Pd$_{7}$Ge$_{2}$Si$_{2}$ (P3m1, #156) by SevenNet-l3i5 (machine-learned potential) (remark: doubtful: it relaxed to a cell whose proportions differ from the given one's by over 8%) => cell volume V 175.9 Å³, number of formula units Z 1
inverse perovskite La$_{3}$InO by HSE06 => cell volume V (5 atoms) 130.9 Å³
TaMoW2 (P2/m) by SevenNet-0 (machine-learned potential) => cell volume V (Z = 1) 66.44 Å³
LaAg$_{2}$Zn (R$\bar{3}$m, #166) by PET-OMAD-S (machine-learned potential) => cell volume V (hexagonal axes) 265.1 Å³, number of atoms in the cell 12